{"compound": "NdCuSi", "space_group": "P6₃/mmc", "method": "r2SCAN", "shear modulus [GPa]": 52, "Young's modulus [GPa]": 132}
{"compound": "B11 TiCu", "observed": "TiCu (amorphous): Young's modulus 96.7 GPa (293 K)", "method": "PBEsol", "shear modulus [GPa]": 68, "Young's modulus [GPa]": 178}
{"compound": "Nb₄MnSi", "space_group": "P4/mcc", "method": "r2SCAN", "shear modulus [GPa]": 89.8, "Young's modulus [GPa]": 231, "Poisson ratio": 0.28, "density [g/cm³]": 7.65, "hydrostatic bulk modulus [GPa]": 179, "universal anisotropy index": 0.19}
{"compound": "Ca₄GeP₄", "space_group": "P4₂/nmc", "method": "r2SCAN", "shear modulus [GPa]": 33.9, "Young's modulus [GPa]": 85.1, "Poisson ratio": 0.25, "density [g/cm³]": 2.78, "hydrostatic bulk modulus [GPa]": 57.2, "universal anisotropy index": 0.20}
{"compound": "ScPS₄", "space_group": "P2₁/c", "method": "r2SCAN+rVV10", "shear modulus [GPa]": 15.1, "Young's modulus [GPa]": 38.1, "Poisson ratio": 0.26, "density [g/cm³]": 2.59, "hydrostatic bulk modulus [GPa]": 22.7, "universal anisotropy index": 3.7}
{"compound": "WMoRh₄", "space_group": "C2/m", "method": "r2SCAN", "shear modulus [GPa]": 131, "Young's modulus [GPa]": 343, "Poisson ratio": 0.31, "density [g/cm³]": 13.4, "hydrostatic bulk modulus [GPa]": 296, "universal anisotropy index": 1.2}
{"compound": "MgGa2SiAs4", "space_group": "I-42m", "method": "r2SCAN+rVV10", "shear modulus [GPa]": 39, "Young's modulus [GPa]": 99}
{"compound": "MnFeRu2", "space_group": "Ama2", "method": "PBEsol", "shear modulus [GPa]": 170, "Young's modulus [GPa]": 412}
{"compound": "YPt₇", "space_group": "Fm3̄m", "method": "r2SCAN", "shear modulus [GPa]": 59.8, "Young's modulus [GPa]": 165, "Poisson ratio": 0.38, "density [g/cm³]": 18.6, "hydrostatic bulk modulus [GPa]": 222, "universal anisotropy index": 0.38}
{"compound": "Al3WMo4O20", "space_group": "P-1", "method": "r2SCAN+U", "shear modulus [GPa]": 26, "Young's modulus [GPa]": 64}
{"compound": "Ba2Zn3As2O2", "space_group": "I4/mmm", "method": "r2SCAN", "shear modulus [GPa]": 43.5, "Young's modulus [GPa]": 108, "Poisson ratio": 0.24, "density [g/cm³]": 6.27, "hydrostatic bulk modulus [GPa]": 66.5, "universal anisotropy index": 0.32}
{"compound": "La3Rh2Pt2Ge4", "space_group": "Immm", "method": "r2SCAN", "shear modulus [GPa]": 46.4, "Young's modulus [GPa]": 123, "Poisson ratio": 0.33, "density [g/cm³]": 9.44, "hydrostatic bulk modulus [GPa]": 117, "universal anisotropy index": 0.16}